[r²SCAN+rVV10] tetragonal Ba2MgAu3Bi4 [P-4m2]: average imaginary part of the interband relative permittivity (800–2500 nm) = 17
[r2SCAN] orthorhombic TiPt2Al2 [Pmmn]: average imaginary part of the interband relative permittivity (800–2500 nm) = 29
[r2SCAN] tetragonal LaCoAl4Si2 [P4/mmm]: average imaginary part of the interband relative permittivity (800–2500 nm) = 28
[r2SCAN] orthorhombic Sr3Ag4Sn4 [Immm]: average imaginary part of the interband relative permittivity (800–2500 nm) = 20
[r2SCAN] monoclinic Ag5Sb [C2/m]: average imaginary part of the interband relative permittivity (800–2500 nm) = 36
[r2SCAN] trigonal Y3HfAl8 [P3m1]: average imaginary part of the interband relative permittivity (800–2500 nm) = 37
[r2SCAN] tetragonal Hf2Pd2Ge [P4/mbm]: average imaginary part of the interband relative permittivity (800–2500 nm) = 35
[r2SCAN] Sc4SiAsS2 [P2/m]: average imaginary part of the interband relative permittivity (800–2500 nm) = 6.8
[r2SCAN] orthorhombic SrCaCuGeSi2 [Fmmm]: average imaginary part of the interband relative permittivity (800–2500 nm) = 13
[r2SCAN] BaSn [Cmcm]: average imaginary part of the interband relative permittivity (800–2500 nm) = 8.6
[r2SCAN] TmRhGe [Pnma]: average imaginary part of the interband relative permittivity (800–2500 nm) = 28
[r2SCAN] orthorhombic Zr3Bi2Te [Cmcm]: average imaginary part of the interband relative permittivity (800–2500 nm) = 29
[r2SCAN] monoclinic Ca3PdSi3 [C2/m]: average imaginary part of the interband relative permittivity (800–2500 nm) = 15
[r2SCAN] ScPdSn [P-62c]: average imaginary part of the interband relative permittivity (800–2500 nm) = 27
[r2SCAN] rhombohedral Y2Ir5B2 [R-3m]: average imaginary part of the interband relative permittivity (800–2500 nm) = 48
[r2SCAN] tetragonal LaCo2B2N [I4/mmm]: average imaginary part of the interband relative permittivity (800–2500 nm) = 28